Computed values

* trigonal NiAlTe₂ [P3̄m1]: r2SCAN+rVV10 unit cell volume 206.6 Å³, number of atoms in the cell 8
* monoclinic CuMo₂O₇ [P2/c]: r2SCAN+U unit cell volume (60 atoms) 916.2 Å³
* rhombohedral YSiO [R3̄m]: MACE-MPA-0 (machine-learned potential) unit cell volume (hexagonal axes) 311.1 Å³, number of formula units Z 6
* monoclinic ZrTi₂O₅ [C2/m]: r2SCAN+U unit cell volume 197.4 Å³, number of formula units Z 2
* HfZrCl6 [P31m]: r2SCAN+rVV10 unit cell volume 208.6 Å³, number of atoms in the cell 8, volume per atom 26.08 Å³
* tetragonal CsBaSb [P4/nmm]: DFT-PBEsol unit cell volume 310.1 Å³, number of atoms in the cell 6, volume per atom 51.68 Å³
* trigonal BaRh₂O₆ [P3̄1m]: MS1 unit cell volume 134.1 Å³, number of atoms in the cell 9, volume per atom 14.91 Å³
* trigonal HfSi₃C₄ [P3m1]: GFN1-xTB (tight binding) unit cell volume 100.4 Å³, number of formula units Z 1, volume per atom 12.55 Å³
* body-centered cubic Na: DFT-r2SCAN unit cell volume (2 atoms) 75.59 Å³
* Mg4PdBi [C2/c]: DFT-PBEsol unit cell volume (24 atoms) 538.6 Å³
* monoclinic Pb₂SnHgTe₄ [P2/m]: DFT-r2SCAN unit cell volume (8 atoms) 260.1 Å³, volume per atom 32.51 Å³
* tetragonal Ga₂PN [P4/mmm]: HISS unit cell volume 51.80 Å³, number of formula units Z 1